According to r²SCAN, SrPd<sub>4</sub>AlSn<sub>2</sub> (R-3m, no. 166) has a hyperbolic spectral bandwidth Δ(ħω) of 0.00 eV and an average interband contribution to Im(ε) in the 800–2500 nm range of 18. At the r2SCAN+rVV10 shifted to the HSE06 gap level, RbRuH<sub>2</sub>Cl<sub>8</sub> (P-1, no. 2) shows a real part of the refractive index at 589 nm with the electric field 47° off the b axis of 2.62, a n (λ = 589 nm, E at 38° to c) of 2.77 and an index of refraction at 589 nm along a principal axis tilted 23° from a of 3.75. At the AM05 level, Li3La3Pd2PtSi3 (Imm2) (remark: doubtful: it includes the strain energy of another functional's geometry) shows a ΔH<sub>f</sub> of -0.6 eV atom⁻¹. At the r2SCAN with HSE06 band edges level, N vacancy in Ca4MgSi2N6 (Fddd) (site 16f at 0.12 0.49 0.12) shows a ZPL energy for hole capture by the 0 charge state of 2.66 eV, an E<sub>rel</sub> (h⁺ capture at q = 0) of 0.84 eV, a mean energy of the phonons coupled to hole capture by a centre of charge 0 of 57 meV, a lower bound to the Huang-Rhys S factor for hole capture at a centre in charge state 0 of 14.9, a classical barrier height E<sub>b</sub> for nonradiative h⁺ capture at q = 0 of 0.98 eV and a PL peak position for radiative hole capture by the 0 charge state of 1.82 eV. At the r2SCAN with HSE06 band edges level, Ca on Y's site in CaY2O4 (Cmcm) (in the growth that favours it most) (remark: further charges may be stable) shows a defect formation energy of the 0 charge state for E<sub>F</sub> at the valence band edge of 1.27 eV and a defect formation energy of the -1 charge state for E<sub>F</sub> at the valence band edge of 2.23 eV. According to r²SCAN, ScTaFeCo (F-43m) has an interband part of Im ε(ω) at a photon energy of 3 eV of 20 and an interband part of Im ε(ω) at a photon energy of 5 eV of 12. According to r2SCAN+U, NiFeGaO<sub>4</sub> (Imma, no. 74) has a density of 5.73 g/cc and an energy above the convex hull of competing phases of 18 meV per atom. According to r²SCAN, LaAgCd (P-6m2) has a Fermi-level DOS projected onto La 5d orbitals (per eV per La atom) of 0.99, a Fermi-level DOS projected onto La 4f orbitals (per eV per La atom) of 0.12, a Fermi-level DOS projected onto Ag 4d orbitals (per eV per Ag atom) of 0.039 and a Fermi-level DOS projected onto Cd 4d orbitals (per eV per Cd atom) of 0.009. At the DD-RSH-CAM level, the K<sub>Ca</sub> defect in K<sub>2</sub>Ca<sub>6</sub>Si<sub>4</sub>O<sub>15</sub> (P2/c, no. 13) (Wyckoff position 2e at (0, 0.7, 0.25)) (remark: further charges may be stable) shows an E(0/1−) - E<sub>VBM</sub> of 2.30 eV and an E<sub>CBM</sub> - E(0/1−) of 6.46 eV. According to r2SCAN+U fit to orders, MnO2 (I4/m) (transition: Néel) has a T_N^MF (total-energy mapping) of 158 K, a Weiss temperature θ from a fit to spin-configuration energies of -12 K, a width of the magnon spectrum from mapping the energies of magnetic orders onto a spin model of 34 meV and a magnon speed from a fit to the energies of magnetic configurations of 5.2 km/s. In experiments on MnO2 (phase not stated), the Curie-Weiss temperature is -480 K. At the HSE level, LaScPt<sub>2</sub>Zn (I-4m2, no. 119) shows a ΔH<sub>f</sub> of -1.1 eV atom⁻¹. At the r²SCAN level, LiLaSbH (P4/nmm, no. 129) shows an electron effective mass m* of 0.38 m₀.